Computed values

Calculations on In4SnSe4 in Pa-3 with r2SCAN+rVV10 yield a modulus of rigidity (G) of 15.8 GPa, a Young's modulus E of 40.3 GPa, a Poisson's ratio ν of 0.28, a theoretical density of 5.70 g cm⁻³, a bulk modulus of elasticity of 30.0 GPa and a universal anisotropy index (5G_V/GR + KV/KR − 6) of 0.52.
With r2SCAN+U, we obtain for Sr3Fe2O5 in Immm a modulus of rigidity (G) of 60.9 GPa, a Young's modulus E of 154 GPa, a Poisson's ratio ν of 0.26, a theoretical density of 5.18 g cm⁻³, a bulk modulus of elasticity of 103 GPa and a universal anisotropy index (5G_V/GR + KV/KR − 6) of 0.61.
Calculations on Fe4RhIr in C2/m with DFT (r2SCAN) yield a modulus of rigidity (G) of 98.1 GPa, a Young's modulus E of 255 GPa, a Poisson's ratio ν of 0.30, a theoretical density of 11.1 g cm⁻³, a bulk modulus of elasticity of 211 GPa and a universal anisotropy index (5G_V/GR + KV/KR − 6) of 0.56.
Calculations on HoNiAl4 in Cmcm with DFT (r2SCAN) yield a modulus of rigidity (G) of 66.6 GPa, a Young's modulus E of 164 GPa, a Poisson's ratio ν of 0.23, a theoretical density of 5.44 g cm⁻³, a bulk modulus of elasticity of 102 GPa and a universal anisotropy index (5G_V/GR + KV/KR − 6) of 0.35.
With r2SCAN+U, we obtain for Cu2NiSiO5 in C2/m a modulus of rigidity (G) of 50 GPa and a Young's modulus E of 132 GPa.
Calculations on Ba2P7Cl in P21/m with r2SCAN+rVV10 yield a modulus of rigidity (G) of 16.7 GPa, a Young's modulus E of 43.0 GPa, a Poisson's ratio ν of 0.29, a theoretical density of 3.47 g cm⁻³, a bulk modulus of elasticity of 33.6 GPa and a universal anisotropy index (5G_V/GR + KV/KR − 6) of 0.65.
With r2SCAN+rVV10, we obtain for Na3GdI3Br3 in R3 a modulus of rigidity (G) of 9 GPa and a Young's modulus E of 21 GPa.
As measured, Ag2MnSnS4 (Pmn21) has a density of 4.574 g/cm³ (agmantinite, orthorhombic, calculated from X-ray cell). Calculations on Ag2MnSnS4 in Pmn21 with DFT (r2SCAN) yield a modulus of rigidity (G) of 14.3 GPa, a Young's modulus E of 39.5 GPa, a Poisson's ratio ν of 0.38, a theoretical density of 4.55 g cm⁻³, a bulk modulus of elasticity of 55.8 GPa and a universal anisotropy index (5G_V/GR + KV/KR − 6) of 0.39.
Calculations on Y3Sb2S in P-3m1 with r2SCAN+rVV10 yield a modulus of rigidity (G) of 46.6 GPa, a Young's modulus E of 115 GPa, a Poisson's ratio ν of 0.24, a theoretical density of 5.66 g cm⁻³, a bulk modulus of elasticity of 74.0 GPa and a universal anisotropy index (5G_V/GR + KV/KR − 6) of 0.97.
With DFT (r2SCAN), we obtain for FeCoIrGa in F-43m a modulus of rigidity (G) of 84.6 GPa, a Young's modulus E of 225 GPa, a Poisson's ratio ν of 0.33, a theoretical density of 12.2 g cm⁻³, a bulk modulus of elasticity of 221 GPa and a universal anisotropy index (5G_V/GR + KV/KR − 6) of 1.6.
With DFT (r2SCAN), we obtain for orthorhombic CaHfO3 a modulus of rigidity (G) of 101 GPa, a Young's modulus E of 253 GPa, a Poisson's ratio ν of 0.25, a theoretical density of 6.98 g cm⁻³, a bulk modulus of elasticity of 170 GPa and a universal anisotropy index (5G_V/GR + KV/KR − 6) of 0.06.
Calculations on C4H10CdCl4F6N2 in C2/c with r2SCAN+rVV10 yield a modulus of rigidity (G) of 7.4 GPa, a Young's modulus E of 19.3 GPa, a Poisson's ratio ν of 0.31, a theoretical density of 2.34 g cm⁻³, a bulk modulus of elasticity of 16.0 GPa and a universal anisotropy index (5G_V/GR + KV/KR − 6) of 0.68.
With DFT (r2SCAN), we obtain for LaMgCuGa in F-43m a modulus of rigidity (G) of 27.5 GPa, a Young's modulus E of 71.9 GPa, a Poisson's ratio ν of 0.31, a theoretical density of 5.76 g cm⁻³, a bulk modulus of elasticity of 62.2 GPa and a universal anisotropy index (5G_V/GR + KV/KR − 6) of 0.01.
Calculations on MnW(PO4)2 in P21/m with r2SCAN+U yield a modulus of rigidity (G) of 33 GPa and a Young's modulus E of 81 GPa.
Experiment gives RbSbBrF3 (P-1) a density of 4.23 g/cm³ (triclinic, single crystal, measured density). With DFT (r2SCAN), we obtain for RbSbBrF3 in P-1 a modulus of rigidity (G) of 8.8 GPa, a Young's modulus E of 22.7 GPa, a Poisson's ratio ν of 0.28, a theoretical density of 4.23 g cm⁻³, a bulk modulus of elasticity of 16.9 GPa and a universal anisotropy index (5G_V/GR + KV/KR − 6) of 0.51.
With DFT (r2SCAN), we obtain for FeIr5 in Amm2 a modulus of rigidity (G) of 147 GPa, a Young's modulus E of 384 GPa, a Poisson's ratio ν of 0.31, a theoretical density of 20.2 g cm⁻³, a bulk modulus of elasticity of 330 GPa and a universal anisotropy index (5G_V/GR + KV/KR − 6) of 0.30.